Simulation summary

At the r2SCAN level, ZrCoSn (F-43m) shows a calculated Eg (with SOC) of 0.00 eV.